DFT results

chalcopyrite ZnSiAs2 (I-42d) by ensemble Monte Carlo (on r2SCAN's valleys corrected by HSE06) -> electron drift velocity reduction from E<sub>peak</sub> to 2E_peak 9 %, maximum of the electron velocity–field curve 0.77 10⁷ cm/s, field E at which electron v<sub>d</sub> reaches 90% of v<sub>max</sub> 59 kV/cm, longitudinal electron mobility (∥ E, Monte Carlo) 250 cm²/(V s), ensemble-averaged electron energy at a field strength of 100 kV/cm 0.241 eV, electron v<sub>avg</sub> from x = 0 to 50 nm under an applied field of 100 kV/cm 0.90 10⁷ cm/s